{"formula": "BaP2HfO6", "sg": "R-3", "xc": "mBEEF", "unit-cell volume (hexagonal axes, 30 atoms) [Å³]": 458.2}
{"formula": "Ta₂FeCoCu₄", "sg": "#65", "xc": "r2SCAN", "unit-cell volume (Z = 2) [Å³]": 201.0}
{"formula": "Na₃Tb₂DyS₆", "sg": "#12", "xc": "r2SCAN", "unit-cell volume (Z = 2) [Å³]": 545.8, "volume per atom [Å³]": 22.74}
{"formula": "La₃CrN₅", "sg": "#140", "xc": "r2SCAN", "unit-cell volume [Å³]": 531.4, "number of atoms in the cell": 36}
{"formula": "Ga4Al2AsSb5", "sg": "P3m1", "xc": "HSE06", "unit-cell volume (Z = 1) [Å³]": 337.0}
{"formula": "Hf₄ZrN₅", "sg": "#166", "xc": "PET-MAD-S 1.6 (machine-learned potential)", "unit-cell volume (hexagonal axes) [Å³]": 352.2, "number of formula units Z": 3}
{"formula": "ScCuSeTe", "sg": "R-3m", "xc": "MACE-MPA-0 (machine-learned potential)", "unit-cell volume (hexagonal axes, 24 atoms) [Å³]": 599.7}
{"formula": "orthorhombic Ru₂Si₃", "xc": "vdW-DF-cx", "unit-cell volume [Å³]": 549.2, "number of atoms in the cell": 40}